Cd₅SnS₄Te₂ in P3m1, #156 by PET-OMat-S (machine-learned potential) -> unit cell volume (12 atoms) 369.3 Å³
CdUO4 in R-3m by r²SCAN+U -> unit cell volume (hexagonal axes) 226.8 Å³, number of formula units Z 3
Nb₃Co₂Rh in Cm, #8 by MACE-MPA-0 (machine-learned potential) -> unit cell volume (Z = 4) 357.5 Å³, volume per atom 14.90 Å³
PbCu₂SiS₄ in Pmn2₁, #31 by r²SCAN+rVV10 -> unit cell volume 322.9 Å³, number of atoms in the cell 16, volume per atom 20.18 Å³
ordered In₀.₅Ga₀.₅MoO₄ in P3̄m1, #164 by PET-MAD-S 1.6 (machine-learned potential) -> unit cell volume 201.0 Å³, number of atoms in the cell 12
Bi₂SbGaS₆ in R3m, #160 by LDA -> unit cell volume (hexagonal axes, 30 atoms) 668.5 Å³
CdSc3N in Pm-3m by HISS -> unit cell volume (5 atoms) 87.92 Å³
Pb₃Fe₂Ge₄O₁₄ in P321, #150 by PBE+U -> unit cell volume (Z = 1) 319.9 Å³